Computed values

When InAl2P3 (space group Cc) (face: (3 3 -1)) is calculated with a learned potential, on slabs that it relaxed and DFT didn't, the mean surface energy of the equilibrium shape, from slabs that a learned potential relaxed and DFT didn't is 1.07 J/m², the share of the equilibrium shape on its main form of face, from slabs that a learned potential relaxed and DFT didn't is 32 %, the flatness of the equilibrium shape, from slabs that a learned potential relaxed and DFT didn't is 1.03, the elongation of the equilibrium shape, from slabs that a learned potential relaxed and DFT didn't is 1.01, the sphericity of the equilibrium shape, from slabs that a learned potential relaxed and DFT didn't is 0.905 and the share of the equilibrium shape on {33−1}, from slabs that a learned potential relaxed and DFT didn't is 32 %.
When AgAl3V2O10 (space group R-3m) is calculated with a learned potential, on slabs that it relaxed and DFT didn't, the mean surface energy of the equilibrium shape, from slabs that a learned potential relaxed and DFT didn't is 0.55 J/m², the share of the equilibrium shape on its main form of face, from slabs that a learned potential relaxed and DFT didn't is 57 %, the flatness of the equilibrium shape, from slabs that a learned potential relaxed and DFT didn't is 4.34, the elongation of the equilibrium shape, from slabs that a learned potential relaxed and DFT didn't is 1 and the sphericity of the equilibrium shape, from slabs that a learned potential relaxed and DFT didn't is 0.67.